At the DFT (r2SCAN) level, Hf₂Cs₂O₅ [C2/m, No. 12] shows an E_hull of 39 meV/atom, an energy of cohesion of 6.17 eV atom⁻¹, a volumetric mass density of 6.38 g/cm^3 and a DFT+SOC formation energy of -3.024 eV atom⁻¹.

At the r2SCAN+rVV10 level, the (100) In₂TeS₄ surface [I4/m, No. 87] (2 S termination above In₂Te, from the bulk band edges) shows a valence band maximum below the vacuum level of 6.45 eV.

According to HSE06 + spin-orbit coupling, mobile electrons in Sn₂La₂O₇ pyrochlore has a Seebeck coefficient α for a doping density of 1e+18/cm³ at 600 K of -447 μV/K, a Seebeck coefficient α for a doping density of 1e+19/cm³ at 600 K of -254 μV/K and a Seebeck coefficient α for a doping density of 1e+20/cm³ at 600 K of -93 μV/K.

At the hybrid DFT (HSE06) level, CsCaCuF6 [Imma] shows a computed VBM–CBM gap of 3.76 eV.